Germanium incorporated on the titanium site in glassy Sr–Ti–O (20 at.% Sr, 20 at.% Ti and 60 at.% O) (mean over sites) was studied in HSE06 hybrid DFT (remark: this method missed its lab check; a learned potential made the glass; only 2 of 6 sites gave a value), where its -1 → 0 charge transition level above the valence band top, atoms fixed in the relaxed structure of charge state -1 equals 2.84 eV and its E_CBM − ε_vert(-1→0) equals 1.98 eV.

Silicon incorporated on the aluminum sublattice (site 2 of 5) in Al5B2P2As5 in R3m (1 in 15) was studied in PET-OMat-S+D3(BJ) (machine-learned potential), where its substitution energy equals 1.00 eV.